DFT results

formula  symmetry  system  functional  mixing energy [meV/atom]  interaction parameter [eV per shared site]  density [g/cm³]  volume above Vegard's law [%]
Sc₀.₇₅Mn₀.₂₅S  #225  random mixed crystal  r²SCAN  14.2  0.152  3.76  0.0
TeS (6.7% S)  #152  random mixed crystal  r2SCAN+rVV10  10.8  0.173  6.00  -0.2
CuAl₀.₅Ga₀.₅S₂  #122  random mixed crystal  r²SCAN  0.7  0.011  3.96  0.0
Sn0.119Ti0.881O2  P42/mnm  random alloy  r²SCAN  11.1  0.319  4.59  0.4
Be₀.₉₆₇Ag₀.₀₃₃Se  #216  random mixed crystal  r²SCAN  17.4  1.080  4.34  0.0
Pb₀.₆₂₉Cd₀.₃₇₁Se  #225  random mixed crystal  r2SCAN+rVV10  16.6  0.142  7.85  0.3
Lu₀.₁₂₅Sc₀.₈₇₅VO₄  #141  random mixed crystal  r²SCAN  1.8  0.099  4.11  0.0